Calculated properties

Q: What does r2SCAN+rVV10 give for In and Sb on each other's sites in InSb2Te4 in R-3m (charge: 0)?
A: The antisite pair formation energy (nearby sites) is -0.04 eV.

Q: What does r2SCAN give for the Hf_N + N_Hf antisite pair in Hf2N in P-3m1 (charge: 0) (remark: ends as another defect, in which an exchanged atom lies far from the site that it was given)?
A: The antisite pair formation energy (nearby sites) is 10.79 eV.

Task: estimate the r2SCAN result for the La_Mg + Mg_La antisite pair in La6Mg23P in Fm-3m (charge: 0).
Answer: antisite pair formation energy (nearby sites) 1.91 eV

Task: estimate the r2SCAN result for the Al_Ga + Ga_Al antisite pair in Ga4Al5 in Cmmm (charge: 0).
Answer: antisite pair formation energy (nearby sites) -0.03 eV

Q: What does r2SCAN give for Rh and Sn on each other's sites in RhSn2 in Cmce (charge: 0)?
A: The antisite pair formation energy (nearby sites) is 2.88 eV.

Task: estimate the r2SCAN result for the As_Ga + Ga_As antisite pair in CuAu-ordered Ga2AsP in P-4m2 (charge: 0).
Answer: antisite pair formation energy (nearby sites) 2.90 eV